DFT results

Q: What does PBEsol give for Co2Si in Pnma?
A: The total spin moment is 0.43 μB/formula unit.

Task: estimate the r²SCAN+D4 result for ZnSiO2(OH)2 in P2/c.
Answer: total spin moment 0.00 μB/formula unit